MgGeSn2N4 in I-4, No. 82 | DFT (LDA) | unit cell volume (Z = 2) 223.9 Å³
intermetallic TaW in R-3m, No. 166 | MACE-MPA-0 (machine-learned potential) | unit cell volume (hexagonal axes, 24 atoms) 408.6 Å³
intermetallic Ti2WAl3 in P2/m, No. 10 | HSE12s+SOC | unit cell volume 93.57 Å³ | number of atoms in the cell 6
intermetallic Ca3MgNi8 in R3m, No. 160 | DFT-r2SCAN | unit cell volume (hexagonal axes, Z = 3) 521.6 Å³
nickel ruthenium silicide (NiRuSi4) in P4/mmm, No. 123 | DFT-PBEsol | unit cell volume (Z = 1) 83.60 Å³
Bi2Ga4O9 in Pbam | rVV10 | unit cell volume 409.2 Å³ | number of atoms in the cell 30 | volume per atom 13.64 Å³
Cr3Si-type Nb3Si | DFT-PBEsol | unit cell volume 129.2 Å³ | number of formula units Z 2
magnesium cadmium tantalum oxide (MgCdTa4O12) in Cmmm, No. 65 | DFT-HSE06 | unit cell volume 429.1 Å³ | number of atoms in the cell 36 | volume per atom 11.92 Å³